Simulation summary

DFT (LDA) gives rhombohedral perovskite KNbO<sub>3</sub> (+2% isotropic strain within the (10-10) plane) a mean clamped-ion dielectric constant of 5.244 and a directionally averaged long-wavelength refractive index of 2.290. Experiment gives unstrained KNbO3 (Amm2) an electronic permittivity of 4.5 (single crystal, at 1060 nm, square of refractive index at 1.06 um) and a refractive index of 2.33 (at 633 nm).
r2SCAN+D3(BJ) predicts that ordered Mg<sub>0.25</sub>Cd<sub>0.5</sub>Zn<sub>0.25</sub>Se in Pm, #6 has a mean clamped-ion dielectric constant of 5.725 and a directionally averaged long-wavelength refractive index of 2.393.